Computed values

CrGeO3 (R-3)
functional: DFT-r2SCAN
magnetic moment: 0.00 μB per formula unit

FeNbS3 (P21/m)
functional: r2SCAN+rVV10
magnetic moment: 0.00 μB/formula unit